Calculated properties

Formula; Space group; Functional; Calculated band gap [eV]
monoclinic SnInBa₂As; P2₁/m, monoclinic; HSE; 0.38